First-principles data

[r2SCAN] Rh2H3 in R3m, no. 160: unit cell volume (hexagonal axes) = 113.8 Å³, number of atoms in the cell = 15
[EAM (force field)] MoAu7 in P-6m2: unit cell volume = 137.0 Å³, number of formula units Z = 1, volume per atom = 17.12 Å³
[HISS] CaInGeH in P3m1: unit cell volume = 81.64 Å³, number of formula units Z = 1
[PET-OMat-S (machine-learned potential)] Pt2Cu2Zn in R-3m, no. 166: unit cell volume (hexagonal axes) = 209.7 Å³, number of formula units Z = 3, volume per atom = 13.98 Å³
[r2SCAN+D3(BJ)] WPt6Ti5 in Cmmm: unit cell volume = 360.0 Å³, number of formula units Z = 2
[PBEsol] Ba3PSb in Pmm2, no. 25: unit cell volume (5 atoms) = 231.0 Å³
[r2SCAN] Hf2MoSi2 in P4/mbm, no. 127: unit cell volume = 165.9 Å³, number of atoms in the cell = 10
[r2SCAN] SrSc2SiO6 in P212121, no. 19: unit cell volume = 512.0 Å³, number of atoms in the cell = 40, volume per atom = 12.80 Å³
[PBEsol] Cu3AgZn2Zr2Se8 in C2, no. 5: unit cell volume (Z = 2) = 732.7 Å³
[PBEsol] Nb6AlAu in Pm-3, no. 200: unit cell volume (8 atoms) = 137.5 Å³
[r2SCAN+D4] ZnNH in P213, no. 198: unit cell volume = 136.3 Å³, number of atoms in the cell = 12, volume per atom = 11.36 Å³
[PBEsol] MgLi2SiS2Se2 in P1, no. 1: unit cell volume = 172.1 Å³, number of atoms in the cell = 8
[PBE] Sc2VCo5B2 in P4/mbm: unit cell volume = 225.0 Å³, number of atoms in the cell = 20
[r2SCAN] Pd5PbP in P4/mmm, no. 123: unit cell volume = 113.3 Å³, number of atoms in the cell = 7, volume per atom = 16.18 Å³
[optB86b-vdW] orthorhombic BeSiN2 in Pna21: unit cell volume = 134.9 Å³, number of formula units Z = 4
[r2SCAN+rVV10] RbNaInCl3 in P21/m, no. 11: unit cell volume = 393.8 Å³, number of formula units Z = 2, volume per atom = 32.82 Å³